When monoclinic ZnFe3O(PO4)3 [No. 11] is calculated with r2SCAN+U, the zinc 3d occupation number per atom is 10, the normalized first moment of the occupied Zn 3d projected density of states about the VBM is -4.98 eV, the iron 3d occupation number per atom is 5.6, the normalized first moment of the occupied Fe 3d projected density of states about the VBM is -5.87 eV, the phosphorus 3p occupation number per atom is 1.0 and the normalized first moment of the occupied P 3p projected density of states about the VBM is -5.53 eV. When Y5Rh4Pt [P4/mmm] is calculated with DFT-r2SCAN, the absorptive part of the interband relative permittivity at 0.5 eV is 80, the absorptive part of the interband relative permittivity at 0.75 eV is 43, the absorptive part of the interband relative permittivity at 1 eV is 27, the absorptive part of the interband relative permittivity at 1.25 eV is 19, the absorptive part of the interband relative permittivity at 1.5 eV is 14 and the absorptive part of the interband relative permittivity at 2 eV is 9.1. We ran r2SCAN+rVV10 on B3ON2F [Cc] and found that its magnetic moment is 0.00 μ_B/atom. We ran r2SCAN+U on NiSbAsO6 [P-31c] (at 300 K) and found that its lattice thermal conductivity (κl) along [100] is 15 W/m·K, its LTC along the b-axis is 15 W/m·K and its κL along c is 9.3 W/m·K.